Simulation summary

When ZrTi2VGe4 (space group #47) is calculated with PET-OMAD-S (machine-learned potential), the volume of the conventional unit cell is 127.4 Å³ and the number of atoms in the cell is 8.
We ran r2SCAN+D4 on (PCl3)(PIBr2Cl2) (space group #8) and found that its volume of the unit cell is 706.0 Å³, its number of formula units Z is 2 and its volume per atom is 35.30 Å³.
We ran PET-OMAD-S+D3(BJ) (machine-learned potential) on Cu3NbSe3Te (space group #160) and found that its unit cell volume (hexagonal axes, 24 atoms) is 507.1 Å³ and its volume per atom is 21.13 Å³.
When U2Mo (space group #139) is calculated with PBEsol+D3(BJ)-ATM+SOC, the unit-cell volume (Z = 2) is 106.5 Å³ and the volume per atom is 17.75 Å³.
When Na2CdPbS2Se2 (space group Fmm2) is calculated with AM05, the unit cell volume (32 atoms) is 947.1 Å³.
We ran r²SCAN on MoNi2Si2 (space group #14) and found that its unit cell volume (Z = 4) is 237.6 Å³.
When SnGeO2 (space group #99) is calculated with rVV10, the unit cell volume is 67.18 Å³, the number of formula units Z is 1 and the volume per atom is 16.80 Å³.
When NiAgAl2 (space group #225) is calculated with HSE, the unit cell volume is 222.6 Å³ and the number of atoms in the cell is 16.